| Compound | Method | r²SCAN orientation-averaged coefficient of linear thermal expansion at 300 K [×10⁻⁶ K⁻¹] | Mean αL (r²SCAN, 300–1000 K) [×10⁻⁶ K⁻¹] | r2SCAN Grüneisen parameter γ at 300 K | r2SCAN thermal pressure coefficient at 300 K [MPa/K] | experimental value |
|---|---|---|---|---|---|---|
| ε-OTi | r²SCAN, quasi-harmonic to first order | 6.7 | 8.5 | 1.53 | 4.57 | OTi (cubic, Fm-3m): linear thermal expansion coefficient 9 10⁻⁶/K |